{"formula": "Mg₂Pd₂Ga intermetallic", "sg": "Immm", "xc": "DFT-r2SCAN", "volume of the conventional unit cell [Å³]": 173.2, "number of atoms in the cell": 10}
{"formula": "Na2CdSnS4", "sg": "C2", "xc": "HSEsol", "unit-cell volume [Å³]": 418.4, "number of atoms in the cell": 16, "volume per atom [Å³]": 26.15}
{"formula": "SrCH₂O₃Cl", "sg": "C2/m", "xc": "DFT-PBEsol", "unit cell volume [Å³]": 415.0, "number of formula units Z": 4}
{"formula": "hafnium zirconium titanium selenide (HfZr₂TiSe₈)", "sg": "R3m", "xc": "MACE-MPA-0 (machine-learned potential)", "unit cell volume (hexagonal axes) [Å³]": 777.3, "number of formula units Z": 3, "volume per atom [Å³]": 21.59}
{"formula": "lithium tin telluride (Li₄SnTe₄)", "sg": "Aea2", "xc": "DFT-HSE06", "volume of the unit cell [Å³]": 2177, "number of formula units Z": 8}
{"formula": "rock-salt PbSe", "sg": "Fm-3m", "xc": "AM05", "volume of the unit cell [Å³]": 230.0, "number of atoms in the cell": 8}
{"formula": "OsTlO3", "sg": "R-3", "xc": "DFT-PBEsol", "conventional cell volume (hexagonal axes, 30 atoms) [Å³]": 491.7}
{"formula": "barium platinum palladium phosphide (Ba₂Pt₂Pd₂P₃)", "sg": "I4̄m2", "xc": "DFT-r2SCAN", "volume of the unit cell [Å³]": 366.0, "number of atoms in the cell": 18}
{"formula": "rhenium palladium phosphide (RePdP₆)", "sg": "C2/m", "xc": "DFT-r2SCAN", "cell volume V [Å³]": 539.5, "number of atoms in the cell": 32}
{"formula": "cesium lithium mercury fluoride (CsLiHgF₆)", "sg": "P3̄1m", "xc": "DFT-r2SCAN", "unit cell volume (Z = 2) [Å³]": 326.4}
{"formula": "Li₂Tl₁₂TiNb₆O₂₄", "sg": "C2/m", "xc": "DFT-HSE06", "unit cell volume [Å³]": 1894, "number of atoms in the cell": 90}
{"formula": "gadolinium telluride (Gd₄Te₇)", "sg": "Pban", "xc": "DFT-r2SCAN", "unit cell volume [Å³]": 677.6, "number of atoms in the cell": 22}
{"formula": "BaNi₂Ge₂O₈", "sg": "P3̄", "xc": "PBE+U", "cell volume [Å³]": 216.1, "number of formula units Z": 1}
{"formula": "beta-oxalic acid (C₂H₂O₄)", "xc": "PBEsol+D3", "unit cell volume (Z = 2) [Å³]": 136.7}
{"formula": "Hf₂NbZr₃C₃N₃", "sg": "P31m", "xc": "SevenNet-l3i5 (machine-learned potential)", "unit cell volume [Å³]": 148.2, "number of formula units Z": 1, "volume per atom [Å³]": 12.35}
{"formula": "Ge₉Si₅", "sg": "R3m", "xc": "MACE-MPA-0 (machine-learned potential)", "unit cell volume (hexagonal axes, Z = 3) [Å³]": 932.2}